r2SCAN run on N8O6P6Sr3 (No. 147), 300 K finished: phonon frequency below which 50% of the heat is carried for a grain size of 100 nm = 98 1/cm, phonon frequency below which 90% of the heat is carried for a grain size of 100 nm = 538 1/cm
r2SCAN+U+rVV10 run on B2MnO6Sn2 (No. 12), 300 K finished: phonon frequency below which 50% of the heat is carried for a grain size of 100 nm = 50 1/cm, phonon frequency below which 90% of the heat is carried for a grain size of 100 nm = 188 1/cm